Calculated properties

compound & space group & functional & result \\
\hline
Li3CeBiAs & #12 & PET-OMat-S (machine-learned potential) & cell volume V 510.3 Å³; number of atoms in the cell 24; volume per atom 21.26 Å³ \\
pyrite-type ZnSe2 & - & r²SCAN+rVV10 & cell volume V 247.4 Å³; number of formula units Z 4 \\
TaV & #221 & GGA-PBEsol & cell volume V (Z = 1) 30.71 Å³ \\
PbMg2CdTeSSe2 & #1 & r²SCAN & unit cell volume (Z = 1) 236.7 Å³; volume per atom 29.58 Å³ \\
Fr2NbSeCl5 & #107 & r²SCAN+SOC & unit cell volume 603.4 Å³; number of atoms in the cell 18 \\
CaZnO2 & #62 & r²SCANh & volume of the unit cell (Z = 4) 189.3 Å³; volume per atom 11.83 Å³ \\
Cu6GeSi2S9 & #9 & r²SCAN & volume of the unit cell 1274 Å³; number of formula units Z 4 \\
Ge3N2 & #166 & HISS & unit cell volume (hexagonal axes) 188.5 Å³; number of atoms in the cell 15 \\
Ca3GeSe4 & #160 & r²SCAN+rVV10 & volume of the conventional unit cell (hexagonal axes) 614.2 Å³; number of formula units Z 3 \\
CdHgSe2 & R3m & r²SCAN+rVV10 & unit cell volume (hexagonal axes) 356.2 Å³; number of formula units Z 3 \\
In3AlO6 & #8 & GGA-PBE & unit cell volume 254.9 Å³; number of formula units Z 2 \\
BaTm2CoO5 & #62 & r²SCAN+U & unit cell volume (Z = 4) 477.7 Å³ \\
NaTaN2 & R-3m & r²SCAN & unit-cell volume (hexagonal axes) 142.7 Å³; number of formula units Z 3 \\
ZrTa2IrSi4 & #6 & GGA-PBEsol & cell volume 122.2 Å³; number of formula units Z 1 \\
Au5Cu & #123 & PET-OMAD-S (machine-learned potential) & conventional cell volume (Z = 1) 96.15 Å³ \\
Sb2Se & #129 & rVV10 & unit-cell volume 176.8 Å³; number of atoms in the cell 6 \\
Nb7Ti & I4/mmm & PET-OMat-S (machine-learned potential) & volume of the unit cell 290.2 Å³; number of formula units Z 2; volume per atom 18.14 Å³ \\
monoclinic Y2O3 & - & HSE06 & conventional cell volume 410.1 Å³; number of atoms in the cell 30 \\
Cs2FeCrS4 & C2 & r²SCAN & unit cell volume (16 atoms) 482.7 Å³; volume per atom 30.17 Å³ \\
In7AlAs6Sb2 & Pm & r²SCAN & unit cell volume 469.8 Å³; number of atoms in the cell 16 \\
Li5N & #47 & r²SCAN & cell volume 1040 Å³; number of formula units Z 12 \\
Ta2TiC3 & P-3m1 & SevenNet-0 (machine-learned potential) & unit-cell volume (6 atoms) 65.43 Å³; volume per atom 10.90 Å³ \\
Mg3InB2 & #156 & r²SCAN & unit-cell volume (Z = 1) 95.10 Å³ \\
Ta2W2Ru & #12 & HSE03+SOC & conventional cell volume 161.5 Å³; number of formula units Z 2; volume per atom 16.15 Å³ \\